First-principles data

| Formula | Space group | Case | Method | Remark | Result |
|---|---|---|---|---|---|
| Ca₃Si₂O₇ | P2₁/c, #14 | free carriers (electrons) | HSE06+SOC | - | highest power factor normalised by the relaxation time at room temperature 3.0 ×10¹⁰ W/(m K² s); highest power factor normalised by the relaxation time at 600 K 8.1 ×10¹⁰ W/(m K² s); highest power factor normalised by the relaxation time at 900 K 15 ×10¹⁰ W/(m K² s) |
| Cu₂In₃Ga | P4̄m2, #115 | Ag substituting for In (Ag_{In}) (site 2 of 3), 1-in-12 replacement | r²SCAN+SOC | - | DOS near EF (about ±0.4 eV) 0.319 states/eV per atom |
| Mg2HfCo9 | R-3m | - | r²SCAN | - | electronic density of states N(EF) with SO coupling 0.88 per eV per atom; cohesive energy Ec including the spin-orbit interaction 4.29 eV atom⁻¹ |
| BiIn2CrS6 | P21/m | - | r²SCAN+rVV10 | - | N_6s(EF) of Bi in states/(eV·Bi atom) 0.001; N_6p(EF) of Bi in states/(eV·Bi atom) 0.004; N_5s(EF) of In in states/(eV·In atom) 0.009; N_5p(EF) of In in states/(eV·In atom) 0.006; N_3d(EF) of Cr in states/(eV·Cr atom) 0.45; N_3p(EF) of S in states/(eV·S atom) 0.062 |
| Zr2Ta2FeCo | P4212 | 1 + 1 superlattice | EAM (force field) | - | cell volume per atom 16.8 Å3/atom |
| SrAu₄ | I4/mmm, #139 | - | r²SCAN | - | cell volume per atom 21.9 Å3/atom |
| KCu₂P | I4₁/amd, #141 | - | HSE | - | computed min. direct gap 1.41 eV; computed band-gap energy (incl. SOC) 1.40 eV |
| KAcSiO₄(210) slab | Pnma, #62 | - | RPBE | - | RPBE ΔE_ads(*H) 1.03 eV |
| ScRh₂Ge | Cmcm, #63 | - | r²SCAN | - | ε2^inter(0.5 eV) 28; ε2^inter(0.75 eV) 33; ε2^inter(1 eV) 22; ε2^inter(1.25 eV) 16; ε2^inter(1.5 eV) 16; ε2^inter(2 eV) 20 |
| P63/mmc NbSe2(0001) on F-43m SiC(110) | - | - | r²SCAN+rVV10 | - | minimum distance across the interface d_min 2.47 Å; interface dipole potential step ΔV 0.32 eV |
| RbSbF₄ | C2, #5 | in the CsSbF₄ lattice | r²SCAN | - | Debye temperature derived from elastic moduli 138.4 K |
| BiMn₂I₈ | C2/m, #12 | - | r²SCAN+U+rVV10 | - | Mn quadrupolar coupling magnitude 13.6 MHz; highest pure quadrupole resonance frequency of manganese 3.60 MHz |
| Ca₃Ni₂Zn₂Sb₄ | P3̄m1, #164 | Al substituting for Zn (Al_{Zn}), 1-in-6 replacement | PBEsol+DMFT | - | largest long-lived d-shell local moment in the paramagnetic state 0.267 μ_B; maximum instantaneous local moment of a d shell 0.940 μ_B |
| Sr₄Sn₂Se₉ | Pbam, #55 | - | HSE | - | computed min. direct gap 1.58 eV; computed band-gap energy (incl. SOC) 1.54 eV; computed min. direct gap (incl. SOC) 1.54 eV |
| α-MoSi2 | I4/mmm | - | r²SCAN | - | compressive thermal stress along a per unit temperature rise in a fixed cell at room temperature 4.0 MPa/K; b-axis thermal pressure coefficient at room temperature 4.0 MPa/K; thermal pressure coefficient along the c axis at room temperature 4.9 MPa/K |
| Sr₃ZnNb₂O₉ | P3̄m1, #164 | - | r²SCAN | - | average Bader charge of Sr 1.65 e; average Bader charge of Zn 1.41 e; average Bader charge of Nb 2.83 e; average Bader charge of O -1.34 e |
| α-Mn₂SiO₄ | - | - | LAK | in its own antiferromagnetic order | magnetization M 0.00 Bohr magnetons per atom |
| La₂IrAu₃Ge₄ | P4mm, #99 | - | r²SCAN | - | a-axis resistivity at room temperature 24 μΩ-cm; ρ (I ∥ c) at room temperature 46 μΩ-cm |
| RbH(110) on top of Si₂CN₄(100) | - | - | r²SCAN+rVV10 with HSE06 band edges | - | valence band discontinuity ΔEv (positive if higher in RbH) 2.30 eV; conduction band discontinuity ΔEc (positive if higher in RbH) 0.429 eV |
| Hf₃NbFe₄ | P4/mmm, #123 | - | WC | - | DOS near EF (about ±0.2 eV) 0.611 states/eV per atom; spin polarization near the Fermi level 57.30 %; largest on-site spin moment 0.711 μ_B; E_MAE (easy axis > 0) 0.011 meV per atom; magneto-crystalline anisotropy energy (MAE) per volume (positive values favour an easy axis) 0.123 MJ/m³; M_orb for the most magnetic atomic species 0.012 μ_B |
| Sr₃Rh₂O₆ | R3̄c, #167 | - | r²SCAN | - | average Bader charge of Sr 1.59 e; average Bader charge of Rh 1.18 e; average Bader charge of O -1.19 e |
| LaAsO4 | I41/a | electrons | r²SCAN+SOC | - | highest power factor normalised by the relaxation time at room temperature 22 ×10¹⁰ W/(m K² s); highest power factor normalised by the relaxation time at 600 K 34 ×10¹⁰ W/(m K² s); highest power factor normalised by the relaxation time at 900 K 34 ×10¹⁰ W/(m K² s) |
| rock-salt BaTe(210) slab | Fm3̄m, #225 | top layer BaTe, then BaTe | r²SCAN+rVV10 | - | surface energy per unit area 0.56 J/m² |
| Pd(IO3)2 | Pbca | - | B3LYP | - | formation energy -0.21 eV atom⁻¹ |
| MgO | Fm3̄m, #225 | Al substituting for Mg neighboring N substituting for O (Al_{Mg}–N_{O}) | r²SCAN | Al_Mg–N_O(+4) may not be converged | (4+/2+) thermodynamic transition level above the valence band edge -0.96 eV |
| MnFe₃Al₄ | P4/mmm, #123 | - | r²SCAN | - | electronic DOS at the Fermi energy 0.40 per eV per atom |
| HfCu₆Si₂ | P4/mmm, #123 | - | r²SCAN | - | electronic DOS at the Fermi energy 0.33 per eV per atom |
| CdFeNpO₆ | P4₂nm, #102 | - | r²SCAN+U | - | formation energy relative to the convex hull 121 meV per atom; mass per unit volume 7.26 g/cm^3 |
| Pd₂AgAu | Imma, #74 | - | r²SCAN | - | Bader volume averaged over Pd sites 15.7 Å^3; Bader volume averaged over Ag sites 14.9 Å^3; Bader volume averaged over Au sites 17.9 Å^3 |
| AgBr₂Cl₅ | P1, #1 | - | r²SCAN+rVV10 | - | computed min. direct gap 1.72 eV |
| Tl₂Sc₂SnS₆ | C2/m, #12 | - | HSE | - | computed min. direct gap 1.75 eV; computed band-gap energy (incl. SOC) 1.19 eV; computed min. direct gap (incl. SOC) 1.72 eV |
| Nb4SnB3 | P63/mmc | - | r²SCAN | - | volume-normalized absorption cross section of a small nanosphere in water (400–700 nm) 10 μm²/μm³; volume-normalized absorption cross section of a small nanosphere in water (700–1350 nm) 5.1 μm²/μm³ |